Compound  Space group  Theory  Remark  S (undoped, τ ∝ 1/DOS, 300 K) [μV/K]  S (undoped, τ ∝ 1/DOS, 600 K) [μV/K]  S (undoped, τ ∝ 1/DOS, 900 K) [μV/K]
CaSb2Te4  R-3m  HSE06+SOC  -  -481  -301  -206
Pd₅InAs (palladium indium arsenide)  P4/mmm  r2SCAN+SOC  The undoped crystal's own electrons and holes change the coefficient by 10 μV/K or more up to 10²⁰ per cm³ at 300 K, up to 10²¹ at 600 K and up to 10²¹ at 900 K, and the second set's often at heavier doping and lower temperature too. Those values, of which some even have their sign reversed, hang on the overlap, and on giving electrons and holes the same relaxation time. r2SCAN can close a real gap  5  12  15